Formula & Space group & Theory & Result \\
\hline
Nb3Te4Se2 & No. 156 & r2SCAN+rVV10 & sizes of spin moments (with spin-orbit coupling, Nb) 0.52 μB \\
PuAg2S3 & No. 71 & r²SCAN & sizes of spin moments (with spin-orbit coupling, Pu) 4.02 μB; net spin moment (with spin-orbit coupling) 3.90 μB per formula unit \\
UPaRb2O6 & No. 123 & r²SCAN & sizes of spin moments (with spin-orbit coupling, U) 0.86 μB \\
Ir2MnZr3 & No. 65 & r²SCAN & sizes of spin moments (with spin-orbit coupling, Mn) 3.36 μB; sizes of spin moments (with spin-orbit coupling, Ir) 0.24 μB; net spin moment (with spin-orbit coupling) 2.72 μB per formula unit \\
AmBrCl & Pnma & r2SCAN+rVV10 & sizes of spin moments (with spin-orbit coupling, Am) 6.42 μB; net spin moment (with spin-orbit coupling) 6.87 μB per formula unit \\
Ir2In2O7 & No. 227 & r²SCAN & sizes of spin moments (with spin-orbit coupling, Ir) 0.40 μB; net spin moment (with spin-orbit coupling) 1.68 μB per formula unit \\
PuScCaO6 & No. 163 & r²SCAN & sizes of spin moments (with spin-orbit coupling, Pu) 1.05 μB; net spin moment (with spin-orbit coupling) 0.95 μB per formula unit \\
Ra2AcOsO6 & Fm-3m & r²SCAN & sizes of spin moments (with spin-orbit coupling, Os) 1.33 μB \\
Rb2PuF6 & P-3m1 & r²SCAN & sizes of spin moments (with spin-orbit coupling, Pu) 3.33 μB; net spin moment (with spin-orbit coupling) 3.83 μB per formula unit \\
CrTlGe2Br8 & No. 147 & r2SCAN+U+rVV10 & sizes of spin moments (with spin-orbit coupling, Cr) 2.88 μB; net spin moment (with spin-orbit coupling) 3.00 μB per formula unit \\
VUBa3S6 & No. 167 & r2SCAN+rVV10 & sizes of spin moments (with spin-orbit coupling, U) 1.89 μB; sizes of spin moments (with spin-orbit coupling, V) 2.24 μB \\
RbNpO5C & No. 31 & r²SCAN & sizes of spin moments (with spin-orbit coupling, Np) 1.50 μB; net spin moment (with spin-orbit coupling) 1.93 μB per formula unit \\
URuAl & P-62m & r²SCAN & sizes of spin moments (with spin-orbit coupling, U) 1.71 μB; net spin moment (with spin-orbit coupling) 1.94 μB per formula unit \\
Co4IrGa5 & P4/mmm & r²SCAN & sizes of spin moments (with spin-orbit coupling, Co) 0.75 μB \\
VPd3Pt4 & C2/m & r²SCAN & sizes of spin moments (with spin-orbit coupling, V) 0.70 μB \\
VSnCrO6 & No. 102 & r2SCAN+U & sizes of spin moments (with spin-orbit coupling, Cr) 2.36 μB \\
PuCe3O8 & No. 166 & r²SCAN & sizes of spin moments (with spin-orbit coupling, Pu) 3.44 μB \\
PdFeSb4 & No. 10 & r²SCAN & sizes of spin moments (with spin-orbit coupling, Fe) 1.49 μB \\
IrTlF6 & No. 148 & r²SCAN & sizes of spin moments (with spin-orbit coupling, Ir) 0.77 μB; sizes of spin moments (with spin-orbit coupling, F) 0.09 μB; net spin moment (with spin-orbit coupling) 1.77 μB per formula unit \\
UScCa2O6 & No. 14 & r2SCAN+U & sizes of spin moments (with spin-orbit coupling, U) 0.83 μB; net spin moment (with spin-orbit coupling) 0.95 μB per formula unit \\
OsGdB2 & No. 62 & r²SCAN & sizes of spin moments (with spin-orbit coupling, Gd) 6.94 μB; net spin moment (with spin-orbit coupling) 6.86 μB per formula unit \\
Pt4CoCa2Ge3 & No. 115 & r²SCAN & sizes of spin moments (with spin-orbit coupling, Co) 2.07 μB; net spin moment (with spin-orbit coupling) 0.00 μB per formula unit \\
UOSeBr & No. 160 & r2SCAN+rVV10 & sizes of spin moments (with spin-orbit coupling, U) 0.89 μB; net spin moment (with spin-orbit coupling) 0.89 μB per formula unit \\
Rb6NpO6 & R-3 & r²SCAN & sizes of spin moments (with spin-orbit coupling, Np) 0.98 μB; net spin moment (with spin-orbit coupling) 0.95 μB per formula unit \\
Cs2CuPuI6 & C2/m & r2SCAN+rVV10 & sizes of spin moments (with spin-orbit coupling, Pu) 4.75 μB \\
VHfSrO5 & No. 15 & r2SCAN+U & sizes of spin moments (with spin-orbit coupling, V) 0.73 μB; net spin moment (with spin-orbit coupling) 1.00 μB per formula unit \\
PaGeSe & I4/mmm & r²SCAN & sizes of spin moments (with spin-orbit coupling, Pa) 0.14 μB \\
Mn6WTi5 & No. 65 & r²SCAN & sizes of spin moments (with spin-orbit coupling, Ti) 0.57 μB; sizes of spin moments (with spin-orbit coupling, W) 0.49 μB; net spin moment (with spin-orbit coupling) 3.05 μB per formula unit \\
CeKTe2 & No. 166 & r2SCAN+rVV10 & sizes of spin moments (with spin-orbit coupling, Ce) 1.03 μB \\
TaRu2Ge & No. 139 & r²SCAN & sizes of spin moments (with spin-orbit coupling, Ru) 0.45 μB; net spin moment (with spin-orbit coupling) 0.92 μB per formula unit \\
Ga2Ir2NiMnTi2 & No. 115 & r²SCAN & sizes of spin moments (with spin-orbit coupling, Ti) 0.18 μB; sizes of spin moments (with spin-orbit coupling, Mn) 3.44 μB; sizes of spin moments (with spin-orbit coupling, Ni) 0.56 μB; net spin moment (with spin-orbit coupling) 2.56 μB per formula unit \\
NpRb2F6 & No. 162 & r²SCAN & sizes of spin moments (with spin-orbit coupling, Np) 2.45 μB; net spin moment (with spin-orbit coupling) 2.87 μB per formula unit \\